{"compound": "Ba₂NaTe₃", "space_group": "C2/m, no. 12", "method": "r²SCAN+rVV10", "cell volume (24 atoms) [Å³]": 997.4}
{"compound": "Bi₂GaIn", "space_group": "P3m1, no. 156", "method": "PET-MAD-S 1.6 (machine-learned potential)", "unit cell volume (12 atoms) [Å³]": 422.5}
{"compound": "AsH₂INa₂", "space_group": "Pm, no. 6", "method": "PBE", "unit cell volume [Å³]": 129.2, "number of atoms in the cell": 6}
{"compound": "Br₃ClIn₂Pd", "space_group": "Amm2, no. 38", "method": "r²SCAN+SOC", "conventional cell volume [Å³]": 465.0, "number of atoms in the cell": 14}
{"compound": "BrO₄Sb₂Yb", "space_group": "P4/mmm, no. 123", "method": "SevenNet-0 (machine-learned potential)", "volume of the conventional unit cell (Z = 1) [Å³]": 129.4}
{"compound": "AuCaGa", "space_group": "Pnma, no. 62", "method": "PBEsol", "volume of the unit cell [Å³]": 248.5, "number of atoms in the cell": 12, "volume per atom [Å³]": 20.71}
{"compound": "Ba₃CdSb₄Zn", "space_group": "Cm, no. 8", "method": "AM05", "volume of the unit cell [Å³]": 604.0, "number of formula units Z": 2}
{"compound": "Y3AlO", "space_group": "Pm-3m", "method": "r2SCAN", "unit cell volume (5 atoms) [Å³]": 105.1}
{"compound": "As₂C₂Ca", "space_group": "Pm, no. 6", "method": "r2SCAN", "volume of the conventional unit cell (60 atoms) [Å³]": 1065, "volume per atom [Å³]": 17.75}
{"compound": "Mn₄NbW", "space_group": "F4̄3m, no. 216", "method": "r2SCAN", "unit cell volume [Å³]": 337.4, "number of formula units Z": 4, "volume per atom [Å³]": 14.06}
{"compound": "Ba3Er2P4S16", "space_group": "Pbcn", "method": "rev-vdW-DF2", "unit cell volume [Å³]": 2438, "number of atoms in the cell": 100}
{"compound": "HfN₅Sc₄", "space_group": "I4/mmm, no. 139", "method": "r2SCAN", "unit cell volume [Å³]": 227.8, "number of atoms in the cell": 20}
{"compound": "O₃Sm₂", "space_group": "Cmc2₁, no. 36", "method": "r2SCAN", "unit cell volume (Z = 4) [Å³]": 301.0, "volume per atom [Å³]": 15.05}
{"compound": "CoFeNiPt", "space_group": "Pmm2, no. 25", "method": "PBEsol", "cell volume [Å³]": 47.75, "number of formula units Z": 1}
{"compound": "Cd2SnGeP2As2", "space_group": "C2", "method": "PBEsol", "unit cell volume (16 atoms) [Å³]": 398.9}
{"compound": "zinc-blende AlP", "space_group": "F4̄3m, no. 216", "method": "PBE+D3(BJ)", "unit-cell volume [Å³]": 162.5, "number of formula units Z": 4}